| Crystal | Symmetry | Theory | Result |
|---|---|---|---|
| triclinic CuAuO₄Se | #2 | r²SCAN+rVV10 | conventional cell volume (28 atoms) 391.2 Å³; volume per atom 13.97 Å³ |
| Hf3Ag | Pm-3m | PET-OMat-S (machine-learned potential) | conventional cell volume (4 atoms) 83.64 Å³; volume per atom 20.91 Å³ |
| SnGe2O6 | P-31m | HSE06 | unit cell volume (9 atoms) 90.54 Å³ |
| monoclinic La₆Sb₂AsTe₃ | #12 | r²SCAN+rVV10 | unit cell volume 801.6 Å³; number of atoms in the cell 24; volume per atom 33.40 Å³ |
| Li5Ni2NbO8 | P2 | r²SCAN | cell volume (Z = 1) 141.0 Å³; volume per atom 8.810 Å³ |
| TaMn3Pd12 | P4/mmm | r²SCAN | cell volume V (Z = 1) 240.1 Å³ |
| cubic antiperovskite Rb₃OBr | - | PBE | volume of the conventional unit cell (Z = 1) 173.6 Å³ |
| NiCuSi | P21/m | r²SCAN | volume of the conventional unit cell 70.38 Å³; number of atoms in the cell 6 |
| tetragonal hydrogen chloride | #107 | LDA | cell volume V 63.47 Å³; number of atoms in the cell 4 |
| tetragonal BeHg₃Te₄ | #121 | r²SCAN+rVV10 | cell volume V (Z = 2) 496.6 Å³; volume per atom 31.04 Å³ |
| tetragonal TaTi₄Ge₅ | #123 | PBEsol | volume of the unit cell (Z = 1) 155.7 Å³ |
| orthorhombic NbHfSiGe | #47 | PBE | cell volume V 138.7 Å³; number of formula units Z 2 |